Calculated properties

| formula | space group | theory | result |
|---|---|---|---|
| monoclinic KLiPb2S3 | Cm | PBEsol | volume of the unit cell (14 atoms) 425.9 Å³; volume per atom 30.42 Å³ |
| trigonal RbTl3Br4 | P3m1 | r2SCAN | volume of the unit cell (16 atoms) 636.5 Å³ |